Simulation summary

SnAs2 in Pbam, temperature: 300, mass of: Sn, mass: 75.0 by Boltzmann equation in r2SCAN+rVV10, with Sn's mass set to 75 → directionally averaged κL at room temperature from the r2SCAN phonon BTE with one element's mass altered 7.14 W m⁻¹ K⁻¹, r2SCAN Boltzmann-transport lattice thermal conductivity κl along the best-conducting direction at room temperature after mass substitution on one element 17.94 W m⁻¹ K⁻¹, lattice thermal conductivity along the least conductive direction at room temperature (BTE, r2SCAN, one element's atomic mass modified) 1.06 W m⁻¹ K⁻¹, lattice thermal conductivity anisotropy κ_max/κ_min at room temperature with one element's mass changed (BTE, r2SCAN) 16.93, mean phonon thermal conductivity of the isotopically pure crystal at room temperature from the Boltzmann transport equation in r2SCAN, with the mass of one element altered 7.27 W m⁻¹ K⁻¹, average phonon linewidth-to-frequency ratio at room temperature from the r2SCAN Boltzmann transport equation with the mass of one element modified 0.58 %
spinel MgRh2O4 in Fd-3m, temperature: 300, mass of: Rh, mass: 24.3 by Boltzmann equation in r2SCAN, with Rh's mass set to 24.3 → directionally averaged κL at room temperature from the r2SCAN phonon BTE with one element's mass altered 54.61 W m⁻¹ K⁻¹, r2SCAN Boltzmann-transport lattice thermal conductivity κl along the best-conducting direction at room temperature after mass substitution on one element 54.61 W m⁻¹ K⁻¹, lattice thermal conductivity along the least conductive direction at room temperature (BTE, r2SCAN, one element's atomic mass modified) 54.61 W m⁻¹ K⁻¹, lattice thermal conductivity anisotropy κ_max/κ_min at room temperature with one element's mass changed (BTE, r2SCAN) 1.00, mean phonon thermal conductivity of the isotopically pure crystal at room temperature from the Boltzmann transport equation in r2SCAN, with the mass of one element altered 55.61 W m⁻¹ K⁻¹, average phonon linewidth-to-frequency ratio at room temperature from the r2SCAN Boltzmann transport equation with the mass of one element modified 0.47 %
AgCuIn2Te2Se2 in C2, temperature: 300, mass of: Cu, mass: 107.9 by Boltzmann equation in r2SCAN+rVV10, with Cu's mass set to 107.9 → directionally averaged κL at room temperature from the r2SCAN phonon BTE with one element's mass altered 2.09 W m⁻¹ K⁻¹, r2SCAN Boltzmann-transport lattice thermal conductivity κl along the best-conducting direction at room temperature after mass substitution on one element 2.35 W m⁻¹ K⁻¹, lattice thermal conductivity along the least conductive direction at room temperature (BTE, r2SCAN, one element's atomic mass modified) 1.87 W m⁻¹ K⁻¹, lattice thermal conductivity anisotropy κ_max/κ_min at room temperature with one element's mass changed (BTE, r2SCAN) 1.26, mean phonon thermal conductivity of the isotopically pure crystal at room temperature from the Boltzmann transport equation in r2SCAN, with the mass of one element altered 2.10 W m⁻¹ K⁻¹, average phonon linewidth-to-frequency ratio at room temperature from the r2SCAN Boltzmann transport equation with the mass of one element modified 3.95 %